Simulation summary

Calculations on WMoB (P4/mbm) (periodic 1/1 multilayer) with PET-OMAD-S (machine-learned potential) yield a formation enthalpy of -0.3 eV atom⁻¹.
Calculations on cubic rubidium iodide (110) on a monoclinic zinc diarsenide (100) substrate with r2SCAN+rVV10 yield a W_sep of 0.32 J/m2, a minimum distance across the interface d_min of 2.82 Å and an interface dipole Δ of -1.17 eV.
Calculations on Cr₃₀Zr₂P₁₉ (P6̄) with DFT-r2SCAN yield a formation enthalpy of -0.5 eV atom⁻¹.
With DFT-HSE06, we obtain for a W–vacancy defect pair (W_Hf–Va_O) in monoclinic hafnium oxide (P2₁/c) (remark: some electrons of W_Hf–v_O(-3) may be the host's own) a binding energy Eb (energy released on pairing) for (W_Hf–Va_O)′′′ from W_Hf′ + Va_O′′ of 2.22 eV.
Calculations on C9H12N2O3 (P-1) with r2SCAN+rVV10 yield a calculated bandgap energy of 3.7 eV.
Calculations on Ga₃YCe (Cmcm) with DFT-r2SCAN yield an average net Bader charge per Ce atom of 1.43 e, an average net Bader charge per Y atom of 1.59 e and an average net Bader charge per Ga atom of -1.01 e.
With r2SCAN+rVV10, we obtain for SmCsS₂ (P6₃/mmc) a C11 of 81.0 GPa, a C12 of 28.4 GPa, a C13 of 26.3 GPa, a C33 of 86.0 GPa and a C44 of 25.3 GPa.
With DFT-r2SCAN, we obtain for Au₆CuPd (P4/mmm) a Fermi-level density of states of 0.28 per eV per atom.
With DFT-r2SCAN, we obtain for ordered BaMg₂In₁.₅Al₀.₅ (P4̄m2) a free-carrier plasma frequency of 4.39 eV, a root mean square (RMS) electron velocity on the Fermi surface of 6.22 ×10⁵ m/s, a ρλ of 16.5 ×10⁻¹⁶ Ω m², a min. plasma freq. of 3.78 eV, a maximum Drude plasma frequency of 4.66 eV and a best-axis ρλ of 14.7 ×10⁻¹⁶ Ω m².
With rSCAN, we obtain for PdMnSeS₃ (Cm) (+1.6% strain applied along the [010] axis) a net magnetic moment μ of 0.5 μB/atom.
Calculations on a Ge dopant on an Al site (Ge_Al) in LaAlO₃ glass (mean of the individual site values) with DFT-HSE06 (remark: this method missed its lab check; a learned potential made the glass) yield an unrelaxed charge transition level from E_VBM, 0 → +1 in the 0 geometry of 1.78 eV, a vertical defect level below Ec, charge state 0 to +1 of 3.48 eV, an unrelaxed charge transition level from E_VBM, 0 → -1 in the 0 geometry of 4.95 eV, a vertical defect level below Ec, charge state 0 to -1 of 0.31 eV, an unrelaxed charge transition level from E_VBM, -1 → 0 in the -1 geometry of 0.92 eV and a vertical defect level below Ec, charge state -1 to 0 of 4.34 eV.
With DFT-r2SCAN, we obtain for IrRh₅Hf₆ (Immm) an orbital-resolved DOS at EF for Hf 5d (eV⁻¹ per Hf atom) of 0.66, an orbital-resolved DOS at EF for Rh 4d (eV⁻¹ per Rh atom) of 0.57 and an orbital-resolved DOS at EF for Ir 5d (eV⁻¹ per Ir atom) of 0.57.
Calculations on Zn2SeS (P-4m2) (at 300 K) with DFT-r2SCAN yield a κ_lat of 19 W/m-K, a kL (no isotope scattering) of 20 W/m-K, a lattice thermal conductivity of a polycrystal with 100 nm grains of 7.2 W/m-K, a lattice contribution to the thermal diffusivity of 11 mm²/s, a volumetric heat capacity at constant volume of 1.82 MJ/(m³ K) and a Cv-weighted anharmonic phonon linewidth as % of frequency of 1.4.
With DFT-r2SCAN, we obtain for Zn₄Ca₅Ge (P4/mmm) a formation enthalpy of -0.3 eV atom⁻¹.
Calculations on Pt₅Ti₃ (Ibam) with DFT-r2SCAN yield a free-carrier plasma frequency of 2.58 eV, a root mean square (RMS) electron velocity on the Fermi surface of 2.55 ×10⁵ m/s, a ρλ of 20.9 ×10⁻¹⁶ Ω m², a min. plasma freq. of 2.27 eV, a maximum Drude plasma frequency of 2.91 eV and a best-axis ρλ of 16.5 ×10⁻¹⁶ Ω m².
Calculations on CdAl4Sb4S (R3m) with r2SCAN+rVV10 yield an E_hull of 16 meV per atom, a cohesive energy per atom of 3.42 eV atom⁻¹, a volumetric mass density of 4.33 g/cm^3 and a formation energy with SOC of -0.362 eV atom⁻¹.